Crystal & Symmetry & Theory & Absorption of a small sphere in water (400 to 700 nm) [μm²/μm³] & Absorption of a small sphere in water (700 to 1350 nm) [μm²/μm³] \\
\hline
Zr$_{4}$RuRh$_{3}$ & P4/mmm, no. 123 & r2SCAN meta-GGA & 15 & 6.9 \\
Hf3Zr5N8 & R-3m & r2SCAN meta-GGA & 69 & 0.68 \\
Ti$_{3}$Rh$_{2}$Zn & P4/mmm, no. 123 & r2SCAN meta-GGA & 15 & 5.5 \\
Ag6AuIn2 & C2/m & r2SCAN meta-GGA & 19 & 1.8 \\
InGa$_{2}$Al & Pmmm, no. 47 & r2SCAN meta-GGA & 3.6 & 0.88 \\
PdAu$_{2}$Sb$_{6}$ & P$\bar{3}$1m, no. 162 & r2SCAN+rVV10 & 12 & 3.5 \\
SrCaPd$_{4}$Ge$_{2}$ & P$\bar{6}$m2, no. 187 & r2SCAN meta-GGA & 35 & 3.9 \\
BaAg$_{3}$Al$_{5}$ & Cmcm, no. 63 & r2SCAN meta-GGA & 13 & 4.6 \\